GFN1-xTB (tight binding) gives Ag (Cmcm) a conventional cell volume (4 atoms) of 78.91 Å³.
PBEsol predicts that Y3PtZn2 (P4/mmm, #123) has a conventional cell volume (Z = 1) of 127.8 Å³ and a volume per atom of 21.30 Å³.
HSE06+D3 gives B1 CdO a conventional cell volume (8 atoms) of 101.2 Å³.
r²SCAN+rVV10 gives LaMgSb2 (P4/nmm, #129) a conventional cell volume (Z = 2) of 223.2 Å³ and a volume per atom of 27.90 Å³.